Computed values

1. C₁₈H₁₀F₄ [P1̄]: r2SCAN+rVV10 hole effective mass along the a axis 1.1 m0, hole effective mass at 7 degrees from the direction perpendicular to the ab plane 15 m0
2. Ti3SiO6 [P21/m]: r2SCAN+U highest magnetic moment on any atom 0.88 Bohr magnetons, magnetisation μ0M 0.00 T
3. lithium hexafluoroplatinate(IV) [P4₂/mnm]: r²SCAN mean force-constant self-term for Li 50 N/m, mean force-constant self-term for Pt 863 N/m, mean force-constant self-term for F 161 N/m
4. CeAu4Cd2 [I4/mmm], (101) surface, ending in half a plane of Ce over Cd: r²SCAN change in distance of the outermost Ce atoms from the slab midplane on relaxation -0.40 angstrom
5. Na2FeO3 [P-1]: r2SCAN+U shifted to the HSE06 gap theoretical absorption edge offset above Eg 0.06 eV, lowest photon energy with direct absorption coefficient α_dir ≥ 10 μm⁻¹ 3.02 eV, direct-transition absorption coefficient α(589 nm) 0.00 per μm, ideal solar cell efficiency for a 0.5 μm thick absorber with direct absorption only 12.7 %
6. Cl3 Pb1 [Fm3̄m]: PET-MAD-S 1.6 (machine-learned potential) E_form -1.0 eV/atom
7. As2 Mn2 Zn1 [P3̄m1]: LDA (remark: it relaxed far from the starting structure) spin magnetic moment μS on the manganese atom 0.40 Bohr magnetons
8. C₉H₁₆N₂O₃ [P1̄]: r2SCAN+rVV10 n(C 2p) per atom summed over filled states 2.8, normalized first moment of the occupied C 2p projected density of states about the VBM -5.30 eV, n(H 1s) per atom summed over filled states 0.6, normalized first moment of the occupied H 1s projected density of states about the VBM -5.46 eV, n(O 2p) per atom summed over filled states 4.8, normalized first moment of the occupied O 2p projected density of states about the VBM -3.09 eV